Simulation summary

## ThYN2 (R-3m, rhombohedral), (10-14) face
r²SCAN+rVV10 results
work function Φ: 2.31 eV